Simulation summary

| Crystal | Space group | Functional | Result |
|---|---|---|---|
| NaTlSeS$_{2}$ | Cc | DFT (PBEsol) | unit cell volume 513.4 Å³; number of formula units Z 4 |
| Mn-Co-Pt-Pd compound MnCo$_{8}$Pt$_{2}$Pd | Amm2 | MACE-MPA-0 (machine-learned potential) | unit cell volume (24 atoms) 299.7 Å³ |